{"compound": "Sc₃TaO (scandium tantalum oxide)", "space_group": "Pm3̄m", "method": "r2SCAN", "electron-phonon coupling parameter": 1.120, "conduction-electron mean free path at 300 K [nm]": 1.526}
{"compound": "NiCuAl₂ intermetallic", "space_group": "Fm3̄m", "method": "r2SCAN", "electron-phonon coupling parameter": 0.236, "conduction-electron mean free path at 300 K [nm]": 22.18}